Within PBEsol, zinc-blende AlAs (F-43m) (-0.75% biaxial strain in the (001) plane) is found to have a polycrystalline P-wave velocity of 5.843 km s⁻¹, a polycrystalline shear wave velocity of 3.266 km s⁻¹ and a ΘD (elastic) of 382.5 K. When unstrained AlAs (F-43m) is measured, the longitudinal speed of sound is 5.7 km/s (approximate, derived from GaAs/AlAs superlattice line frequencies with elastic model, along growth axis, Raman folded acoustic phonons) and the Debye temperature is 416 K (single crystal).